At the MACE-MPA-0 (machine-learned potential) level, face-centered cubic palladium shows a cell volume V (4 atoms) of 62.08 Å³ and a volume per atom of 15.52 Å³.